DFT results

| Crystal | Space group | Method | Mass of magnesium liberated in step 1 relative to initial sample mass [%] |
|---|---|---|---|
| Mg4Pt2Ag | R-3m | r2SCAN | 2.0 |